With r2SCAN, we obtain for ZnCdNCl (Pnma, no. 62) a volume of the unit cell (16 atoms) of 312.3 Å³.
Calculations on RuLi2Br6 (P-31m, no. 162) with r²SCAN+D3(BJ)-ATM yield a volume of the unit cell of 226.7 Å³ and a number of atoms in the cell of 9.
With PBE+D3(BJ), we obtain for In4PAs3 (I-42m, no. 121) a unit-cell volume of 448.3 Å³ and a number of formula units Z of 2.
With SevenNet-0 (machine-learned potential), we obtain for AlInMg3O6 (R3m, no. 160) a unit cell volume (hexagonal axes, 33 atoms) of 404.5 Å³.
With RPBE, we obtain for titanium monosilicide (TiSi) (Cmmm, no. 65) a volume of the conventional unit cell of 59.62 Å³, a number of atoms in the cell of 4 and a volume per atom of 14.90 Å³.
With LDA, we obtain for ZnBeSeTe (R3m, no. 160) a unit-cell volume (hexagonal axes) of 261.7 Å³ and a number of formula units Z of 3.
Calculations on MgIr2Ge2 (Pmmn) with PBEsol yield a unit-cell volume of 162.0 Å³ and a number of formula units Z of 2.
With r2SCAN, we obtain for Ca6SiBi2 (P21/c, no. 14) a conventional cell volume of 630.4 Å³, a number of atoms in the cell of 18 and a volume per atom of 35.02 Å³.
With PET-OMAD-S (machine-learned potential), we obtain for C54 titanium disilicide a volume of the conventional unit cell (24 atoms) of 330.9 Å³.
With r2SCAN, we obtain for ZnCdNi6B4 (C2/m, no. 12) a unit-cell volume of 463.7 Å³, a number of atoms in the cell of 48 and a volume per atom of 9.660 Å³.
With r²SCAN+U, we obtain for Ca2CoS3O9 (P-1, no. 2) a conventional cell volume of 397.2 Å³, a number of formula units Z of 2 and a volume per atom of 13.24 Å³.
With PBEsol, we obtain for Sn2ClF5 (I4mm) a unit cell volume (Z = 2) of 354.8 Å³.
Calculations on AlZn (Cm, no. 8) with PBE yield a cell volume of 191.1 Å³ and a number of formula units Z of 6.
With vdW-DF3-opt2, we obtain for BiB4N4 (R-3m) a unit cell volume (hexagonal axes) of 756.0 Å³, a number of atoms in the cell of 54 and a volume per atom of 14.00 Å³.
Calculations on La3Y2LuSb3Bi3 (Cm, no. 8) with PBEsol yield a conventional cell volume of 758.4 Å³, a number of formula units Z of 2 and a volume per atom of 31.60 Å³.
Calculations on alpha-sodium monouranate with PBEsol yield a conventional cell volume (Z = 2) of 193.8 Å³.
With r2SCAN, we obtain for PdRh5Sc2B2 (P4/mmm, no. 123) a cell volume V (Z = 1) of 138.4 Å³.
Calculations on tungsten diarsenide (WAs2) (C2/m, no. 12) with r2SCAN yield a cell volume V (Z = 4) of 204.5 Å³ and a volume per atom of 17.04 Å³.
With r²SCAN+rVV10, we obtain for Bi2AgTe4 (C2/m, no. 12) a volume of the unit cell (28 atoms) of 891.2 Å³.
Calculations on CsCl-type RhZn with LDA yield a volume of the conventional unit cell (Z = 1) of 25.61 Å³ and a volume per atom of 12.81 Å³.
With r2SCAN, we obtain for magnesium orthosilicate (Mg2SiO4) (P-3m1, no. 164) a volume of the unit cell of 145.2 Å³ and a number of atoms in the cell of 14.
Calculations on Pd3NiIr4Si4 (I-42m, no. 121) with HSE12 yield a conventional cell volume of 326.7 Å³, a number of atoms in the cell of 24 and a volume per atom of 13.61 Å³.
With SevenNet-0 (machine-learned potential), we obtain for Cd3Mg2SeTe4 (I4mm, no. 107) a unit cell volume of 541.7 Å³, a number of formula units Z of 2 and a volume per atom of 27.08 Å³.
Calculations on GaInAs2 (P3m1, no. 156) with PET-OMat-S+D3(BJ) (machine-learned potential) yield a unit cell volume (4 atoms) of 103.1 Å³.